{"compound": "Y₃Co₇Au₂", "space_group": "R-3m, no. 166", "method": "MACE-MPA-0 (machine-learned potential)", "conventional cell volume (hexagonal axes, Z = 3) [Å³]": 574.9}
{"compound": "Ge5Si3", "space_group": "P3m1", "method": "PET-OMat-S (machine-learned potential)", "unit cell volume (16 atoms) [Å³]": 358.8}
{"compound": "hexagonal TaB₂", "method": "r2SCAN", "conventional cell volume (Z = 1) [Å³]": 27.34}
{"compound": "Ta₂O₅", "space_group": "I-4, no. 82", "method": "PBEsol", "volume of the conventional unit cell [Å³]": 956.9, "number of atoms in the cell": 70}
{"compound": "TaW₂Ge", "space_group": "C2/m, no. 12", "method": "r2SCAN", "volume of the unit cell [Å³]": 1566, "number of formula units Z": 24}
{"compound": "Fe₃Zn", "space_group": "Cmmm, no. 65", "method": "r2SCAN", "volume of the unit cell (8 atoms) [Å³]": 97.52}
{"compound": "CsTi₂As₂", "space_group": "I4/mmm, no. 139", "method": "r2SCAN", "conventional cell volume (10 atoms) [Å³]": 280.8}
{"compound": "MnS", "space_group": "Fm-3m, no. 225", "method": "PBEsol", "remark": "not the ground state", "unit cell volume (8 atoms) [Å³]": 122.0}